orthorhombic YThCu4 [Imm2, orthorhombic]
functional: DFT (r2SCAN)
ρ: 8.63 g/cm³
formation energy with respect to competing phases: 4 meV atom⁻¹
cohesive energy per atom: 4.48 eV/atom
DOS at the Fermi level: 0.74 per eV per atom

hexagonal BaCO3 [P6_3/m, hexagonal]
functional: r2SCAN+rVV10
ρ: 4.11 g/cm³
formation energy with respect to competing phases: 175 meV atom⁻¹
cohesive energy per atom: 6.02 eV/atom
observed: BaCO3 (Pnma): density = 4.3 g/cm³ (synthetic)

monoclinic NaSrBO3 [P2_1/c, monoclinic]
functional: DFT (r2SCAN)
ρ: 3.86 g/cm³
formation energy with respect to competing phases: -32 meV atom⁻¹
cohesive energy per atom: 5.69 eV/atom
observed: density = 3.824 g/cm³ (X-ray density, powder X-ray diffraction)

monoclinic Li2CdSnS4 [Pc, monoclinic]
functional: DFT (r2SCAN)
ρ: 3.38 g/cm³
cohesive energy per atom: 3.43 eV/atom

UB2O6 [C2]
functional: r2SCAN+rVV10
ρ: 5.25 g/cm³
formation energy with respect to competing phases: -12 meV atom⁻¹
cohesive energy per atom: 6.85 eV/atom
observed: UB2O6 (C2/c): density = 5.1 g/cm³ (calculated from X-ray cell, X-ray diffraction)

trigonal LaMgSiAs [P-3m1, trigonal]
functional: DFT-PBEsol
ρ: 4.90 g/cm³
DOS at the Fermi level: 0.24 per eV per atom

orthorhombic NaMn2GaO4 [Pmn2_1, orthorhombic]
functional: DFT (r2SCAN)
ρ: 4.23 g/cm³
formation energy with respect to competing phases: 21 meV atom⁻¹
cohesive energy per atom: 4.68 eV/atom

tetragonal LuOs2Ge2 [I4/mmm, tetragonal]
functional: DFT (r2SCAN)
ρ: 13.38 g/cm³
formation energy with respect to competing phases: 76 meV atom⁻¹
cohesive energy per atom: 6.03 eV/atom
DOS at the Fermi level: 0.56 per eV per atom

tetragonal Y2RhTl8 [P4/mmm, tetragonal]
functional: DFT (r2SCAN)
ρ: 11.39 g/cm³
formation energy with respect to competing phases: 40 meV atom⁻¹
cohesive energy per atom: 3.00 eV/atom
DOS at the Fermi level: 0.46 per eV per atom

orthorhombic (ClO2)OsF6 [Pmmn, orthorhombic]
functional: r2SCAN+rVV10
ρ: 4.35 g/cm³
formation energy with respect to competing phases: 20 meV atom⁻¹
cohesive energy per atom: 3.44 eV/atom

hexagonal Ta3Cr3BeP2 [P-62m, hexagonal]
functional: DFT (r2SCAN)
ρ: 10.98 g/cm³
formation energy with respect to competing phases: 60 meV atom⁻¹
cohesive energy per atom: 5.48 eV/atom
DOS at the Fermi level: 0.51 per eV per atom

tetragonal LaRu6Pd2Ga8 [I4/mmm, tetragonal]
functional: DFT (r2SCAN)
ρ: 9.65 g/cm³
formation energy with respect to competing phases: 23 meV atom⁻¹
cohesive energy per atom: 4.75 eV/atom
DOS at the Fermi level: 0.71 per eV per atom

tetragonal Ra2Fe2OSe2F2 [I4/mmm, tetragonal]
functional: DFT (r2SCAN)
ρ: 7.10 g/cm³
formation energy with respect to competing phases: 56 meV atom⁻¹
cohesive energy per atom: 4.66 eV/atom

PbO [Cmcm]
functional: DFT-PBE
ρ: 8.57 g/cm³
formation energy with respect to competing phases: 54 meV atom⁻¹
cohesive energy per atom: 4.08 eV/atom
observed: PbO (phase not stated): cohesive energy = 662 kJ/mol, or 3.43 eV per atom (heats of formation); PbO (tetragonal, P4/nmm): density = 9.355 g/cm³

hexagonal Li3Y3PbBi2 [P-6m2, hexagonal]
functional: DFT (r2SCAN)
ρ: 6.99 g/cm³
formation energy with respect to competing phases: 30 meV atom⁻¹
cohesive energy per atom: 3.45 eV/atom
DOS at the Fermi level: 0.33 per eV per atom

tetragonal RbLiZrF6 [P4/nmm, tetragonal]
functional: DFT (r2SCAN)
ρ: 3.44 g/cm³
formation energy with respect to competing phases: 32 meV atom⁻¹
cohesive energy per atom: 5.14 eV/atom

tetragonal Ba3FeO5 [I4/mcm, tetragonal]
functional: DFT (r2SCAN)
ρ: 5.86 g/cm³
formation energy with respect to competing phases: 9 meV atom⁻¹
cohesive energy per atom: 5.28 eV/atom

orthorhombic PdPt4Ga2Al [Pbam, orthorhombic]
functional: DFT-PBE
ρ: 14.47 g/cm³
formation energy with respect to competing phases: 16 meV atom⁻¹
cohesive energy per atom: 5.00 eV/atom
DOS at the Fermi level: 0.37 per eV per atom

LaW2C2 [I4/mmm]
functional: DFT (r2SCAN)
ρ: 9.99 g/cm³
formation energy with respect to competing phases: 380 meV atom⁻¹
cohesive energy per atom: 6.85 eV/atom
DOS at the Fermi level: 0.51 per eV per atom

orthorhombic CsNbB2O6 [Pmn2_1, orthorhombic]
functional: DFT (r2SCAN)
ρ: 3.86 g/cm³
formation energy with respect to competing phases: -15 meV atom⁻¹
cohesive energy per atom: 6.34 eV/atom

orthorhombic AcCuS2 [Pnma, orthorhombic]
functional: DFT (r2SCAN)
ρ: 6.55 g/cm³
formation energy with respect to competing phases: -32 meV atom⁻¹
cohesive energy per atom: 5.04 eV/atom

orthorhombic BeSiAsP [I2_12_12_1, orthorhombic]
functional: DFT (r2SCAN)
ρ: 3.34 g/cm³
formation energy with respect to competing phases: 8 meV atom⁻¹
cohesive energy per atom: 4.05 eV/atom

orthorhombic LaMoO3 [Pnma, orthorhombic]
functional: DFT (r2SCAN)
ρ: 7.11 g/cm³
formation energy with respect to competing phases: 75 meV atom⁻¹
cohesive energy per atom: 6.43 eV/atom

cubic elpasolite Cs2NaYF6
functional: r2SCAN+rVV10
ρ: 4.55 g/cm³
formation energy with respect to competing phases: -36 meV atom⁻¹

hexagonal Zr2CuP2 [P6_3/mmc, hexagonal]
functional: DFT-PBEsol
ρ: 6.38 g/cm³
DOS at the Fermi level: 0.44 per eV per atom

hexagonal EuMgSi [P-62m, hexagonal]
functional: DFT (r2SCAN)
ρ: 4.78 g/cm³
formation energy with respect to competing phases: 12 meV atom⁻¹
cohesive energy per atom: 3.36 eV/atom
DOS at the Fermi level: 0.15 per eV per atom

Fe6GaAs [P4/mmm]
functional: DFT-PBE
ρ: 8.43 g/cm³
formation energy with respect to competing phases: 53 meV atom⁻¹
cohesive energy per atom: 4.45 eV/atom
DOS at the Fermi level: 0.88 per eV per atom

orthorhombic NdNiAl [Pnma, orthorhombic]
functional: DFT-PBEsol
ρ: 6.80 g/cm³
DOS at the Fermi level: 0.50 per eV per atom

rhombohedral ordered Ga0.5Al0.5Sb [R-3m, rhombohedral]
functional: DFT-PBEsol
ρ: 6.078 g/cm³
mean NN distance: 2.845 Å
length of lattice vector a: 3.981 Å
lattice constant c: 20.32 Å
mean Sb-site bond distance (CN = 6): 2.855 Å

trigonal Mg5Ni4O6(OH)3F3 [P3m1, trigonal]
functional: r2SCAN+U
ρ: 4.05 g/cm³

trigonal Sr(IO3)2 [P-3, trigonal]
functional: r2SCAN+rVV10
ρ: 5.07 g/cm³
formation energy with respect to competing phases: 45 meV atom⁻¹
cohesive energy per atom: 3.59 eV/atom
observed: Sr(IO3)2 (P-1): density = 5.05 g/cm³ (288 K)

monoclinic Al2V4O13 [C2, monoclinic]
functional: DFT-PBE
ρ: 1.43 g/cm³
formation energy with respect to competing phases: 38 meV atom⁻¹
cohesive energy per atom: 6.12 eV/atom